When Ca₃Cr₃N₅ (P1̄) is calculated with DFT-HSE06, the calculated least direct gap is 0.69 eV. We ran DFT-HSE06 on PtSe₂Br₆ (P1̄) and found that its calculated least direct gap is 2.45 eV, its calculated band gap with spin-orbit coupling is 2.27 eV and its calculated least direct gap with spin-orbit coupling is 2.29 eV. We ran DFT-HSE06 on Li₂CaOsO₆ (P2₁/c) and found that its calculated least direct gap is 2.22 eV, its calculated band gap with spin-orbit coupling is 1.91 eV and its calculated least direct gap with spin-orbit coupling is 2.11 eV. When Ge3As2Se6 (R-3m) is calculated with GW (G0W0 from r2SCAN), the calculated least direct gap is 0.53 eV, the quasiparticle weight at valence top is 0.77, the quasiparticle weight at conduction bottom is 0.77, the calculated band gap with spin-orbit coupling is 0.48 eV and the calculated least direct gap with spin-orbit coupling is 0.48 eV. When C5H6O7U (P21) is calculated with DFT-HSE06, the calculated least direct gap is 4.52 eV, the calculated band gap with spin-orbit coupling is 4.28 eV and the calculated least direct gap with spin-orbit coupling is 4.28 eV. We ran DFT-HSE06 on KNaSe (Pnma) and found that its calculated least direct gap is 3.13 eV and its calculated band gap with spin-orbit coupling is 3.02 eV. We ran DFT-HSE06 on C2H10Cr2N2O7 (C2/c) and found that its calculated least direct gap is 4.28 eV and its calculated band gap with spin-orbit coupling is 4.23 eV. We ran B3LYP on cyanospinel K₂Cd(CN)₄ and found that its calculated least direct gap is 8.15 eV.